{"compound": "CoPtZrSi2", "space_group": "F222", "method": "HSE06", "N(E) within ~0.4 eV of E_F [states/eV per atom]": 0.355}
{"compound": "Al2 As1 Ga2 Sb3", "space_group": "No. 25", "method": "HSE06", "maximum phonon frequency at Γ (simulation cell) [1/cm]": 341.9, "Ga4AsSb3–Al4AsSb3 mixing energy (Pmm2 endmembers as reference) [meV per atom]": 3.571}
{"compound": "Mn1 Pd1 Sb4", "space_group": "No. 10", "system": "(110) slab, 2 Sb termination above MnPd", "method": "r2SCAN", "isotropic surface stress f (tensile positive) [N/m]": -0.3}
{"compound": "As1 Ca2 Rh4 Sb3", "space_group": "No. 115", "method": "r2SCAN", "Fermi-level density of states g(E_F) in the presence of SOC [per eV per atom]": 0.55}
{"compound": "Sr3Ga4", "space_group": "Immm", "system": "(010) surface, 9.4 Å film", "method": "PET-OMat-S (machine-learned potential)", "surface energy per unit area [J/m2]": 0.55}
{"compound": "H8 Mg1 Na6", "space_group": "No. 225", "method": "HSE06", "calculated energy gap [eV]": 4.65}
{"compound": "P7 Ru12 Sc2", "space_group": "No. 174", "method": "r2SCAN", "lightness (L*)": 78, "CIELAB a*": 0.00, "b* value": 1, "chroma C*": 1}
{"compound": "Ga3 La1 Y1", "space_group": "No. 63", "method": "r2SCAN", "bulk modulus [GPa]": 73}
{"compound": "Ni2 P2 Ti1", "space_group": "No. 139", "system": "lattice parameters set to ScNi2P2 values", "method": "PBEsol", "ρ × λ parallel to the c axis [10⁻¹⁶ Ω m²]": 27.00}
{"compound": "Al2 Ca1 O6 Si1", "space_group": "No. 9", "system": "Ti(Al) center, on the 4a site, fractional coordinates 0.3, 0.4, 0.97", "method": "r²SCAN with HSE06 band edges", "remark": "further charges may be stable", "PL band width W(300 K) for hole capture by the 0 state [eV]": 0.84}
{"compound": "M-niobium(V) oxide", "method": "r2SCAN", "band gap pressure coefficient [meV/GPa]": -27.4, "calculated derivative of the band gap with respect to ln V [eV]": 4.73, "inverse volume compressibility [GPa]": 173}
{"compound": "MgHgSe2", "space_group": "Pmn21", "system": "electrons", "method": "HSE06 + SOC", "largest ratio of power factor to scattering time at 300 K [×10¹⁰ W/(m K² s)]": 1.5, "largest ratio of power factor to scattering time at 600 K [×10¹⁰ W/(m K² s)]": 4.0, "largest ratio of power factor to scattering time at 900 K [×10¹⁰ W/(m K² s)]": 7.1}